Calculated properties

Y6GeC2S3 (C2/m, No. 12)
functional: r²SCAN
computed energy gap: 0.00 eV

Sc3NiRh (P21/m)
functional: r²SCAN
B0: 94 GPa

GdAl0.625V0.375O3 (Pnma, No. 62), random alloy
functional: r2SCAN+U
formation energy from the elements: -3.49 eV per atom

SrPb4SeS4 (I4/m, No. 87)
functional: HSE
computed energy gap: 1.63 eV